Crystal & Space group & Functional & Result \\
\hline
tetragonal Pd$_{9}$TaSc$_{2}$ & P4/mmm, No. 123 & r2SCAN & n(Sc 3d) per atom summed over filled states 1.7; occupied Sc 3d band centre relative to E$_{F}$ -2.66 eV; n(Ta 5d) per atom summed over filled states 3.6; occupied Ta 5d band centre relative to E$_{F}$ -3.53 eV; n(Pd 4d) per atom summed over filled states 9.3; occupied Pd 4d band centre relative to E$_{F}$ -3.12 eV \\
VS & P63/mmc & r2SCAN & n(V 3d) per atom summed over filled states 3.8; normalized first moment of the occupied V 3d projected density of states about the VBM -1.59 eV; n(S 3p) per atom summed over filled states 4.8; normalized first moment of the occupied S 3p projected density of states about the VBM -4.56 eV \\
hexagonal GaIr$_{2}$Mg$_{3}$Y$_{3}$ & P$\bar{6}$2m, No. 189 & r2SCAN & n(Ga 4p) per atom summed over filled states 3.4; occupied Ga 4p band centre relative to E$_{F}$ -2.10 eV \\
orthorhombic Al$_{2}$Ir$_{3}$Mg & Cmmm, No. 65 & r2SCAN & n(Ir 5d) per atom summed over filled states 8.3; occupied Ir 5d band centre relative to E$_{F}$ -2.93 eV; n(Al 3p) per atom summed over filled states 2.3; occupied Al 3p band centre relative to E$_{F}$ -4.47 eV \\
tetragonal AgNi$_{3}$Y$_{2}$Si$_{4}$ & P$\bar{4}$m2, No. 115 & r2SCAN & n(Si 3p) per atom summed over filled states 3.1; occupied Si 3p band centre relative to E$_{F}$ -3.58 eV \\
tetragonal AgBaTe$_{2}$Se$_{4}$ & I$\bar{4}$2m, No. 121 & r2SCAN+rVV10 & n(Ag 4d) per atom summed over filled states 9.8; occupied Ag 4d band centre relative to E$_{F}$ -3.55 eV; n(Ba 5p) per atom summed over filled states 6.0; occupied Ba 5p band centre relative to E$_{F}$ -12.96 eV; n(Te 5s) per atom summed over filled states 1.9; occupied Te 5s band centre relative to E$_{F}$ -11.30 eV \\
C5H4Br13Cu5N & P-1 & r2SCAN+rVV10 & n(C 2p) per atom summed over filled states 2.5; normalized first moment of the occupied C 2p projected density of states about the VBM -6.05 eV; n(Br 4p) per atom summed over filled states 5.4; normalized first moment of the occupied Br 4p projected density of states about the VBM -2.54 eV \\
trigonal Ga$_{3}$Ca$_{3}$Ge$_{3}$O$_{14}$ & P321, No. 150 & r2SCAN & n(Ga 4s) per atom summed over filled states 0.5; occupied Ga 4s band centre relative to E$_{F}$ -5.45 eV; n(Ga 4p) per atom summed over filled states 0.8; occupied Ga 4p band centre relative to E$_{F}$ -3.29 eV; n(Ge 4s) per atom summed over filled states 0.6; occupied Ge 4s band centre relative to E$_{F}$ -6.75 eV \\
monoclinic Li$_{3}$Fe$_{2}$As$_{3}$O$_{12}$ & P2$_{1}$/c, No. 14 & r2SCAN+U & n(Fe 3d) per atom summed over filled states 5.6; normalized first moment of the occupied Fe 3d projected density of states about the VBM -5.51 eV; n(As 4s) per atom summed over filled states 0.5; normalized first moment of the occupied As 4s projected density of states about the VBM -8.54 eV; n(As 4p) per atom summed over filled states 1.2; normalized first moment of the occupied As 4p projected density of states about the VBM -4.60 eV \\
orthorhombic TlCdSb & Pnma, No. 62 & r2SCAN+rVV10 & n(Cd 4d) per atom summed over filled states 10; occupied Cd 4d band centre relative to E$_{F}$ -9.22 eV; n(Tl 6s) per atom summed over filled states 1.9; occupied Tl 6s band centre relative to E$_{F}$ -5.58 eV; n(Tl 6p) per atom summed over filled states 1.4; n(Sb 5s) per atom summed over filled states 1.7 \\
monoclinic Ga$_{3}$NiSc$_{6}$ & P2$_{1}$/m, No. 11 & r2SCAN & n(Sc 3d) per atom summed over filled states 1.9; occupied Sc 3d band centre relative to E$_{F}$ -1.53 eV; n(Ni 3d) per atom summed over filled states 8.8; occupied Ni 3d band centre relative to E$_{F}$ -2.12 eV; n(Ga 4s) per atom summed over filled states 1.3; occupied Ga 4s band centre relative to E$_{F}$ -6.49 eV \\
monoclinic InY$_{2}$Si & P2$_{1}$/m, No. 11 & r2SCAN & n(Si 3p) per atom summed over filled states 3.1; occupied Si 3p band centre relative to E$_{F}$ -2.38 eV \\
Mg3Pd6Al & P21/m & r2SCAN & n(Pd 4d) per atom summed over filled states 9.5; occupied Pd 4d band centre relative to E$_{F}$ -3.12 eV; n(Al 3p) per atom summed over filled states 2.2; occupied Al 3p band centre relative to E$_{F}$ -3.83 eV \\
orthorhombic AlPdPt$_{2}$ & Fmmm, No. 69 & r2SCAN & n(Pt 5d) per atom summed over filled states 9.0; occupied Pt 5d band centre relative to E$_{F}$ -3.30 eV; n(Pd 4d) per atom summed over filled states 9.3; occupied Pd 4d band centre relative to E$_{F}$ -3.16 eV; n(Al 3p) per atom summed over filled states 2.0; occupied Al 3p band centre relative to E$_{F}$ -4.53 eV \\
orthorhombic GaLaSr$_{2}$O$_{5}$ & Fmmm, No. 69 & r2SCAN & n(Ga 4p) per atom summed over filled states 0.8; normalized first moment of the occupied Ga 4p projected density of states about the VBM -3.38 eV; n(O 2p) per atom summed over filled states 5.1; normalized first moment of the occupied O 2p projected density of states about the VBM -1.92 eV \\
SnCdPbCl₆ & P4₂nm & r2SCAN+rVV10 & n(Pb 6s) per atom summed over filled states 2.0; normalized first moment of the occupied Pb 6s projected density of states about the VBM -6.43 eV; n(Pb 6p) per atom summed over filled states 1.2; n(Cd 4d) per atom summed over filled states 10; normalized first moment of the occupied Cd 4d projected density of states about the VBM -7.65 eV; n(Sn 5s) per atom summed over filled states 2.0 \\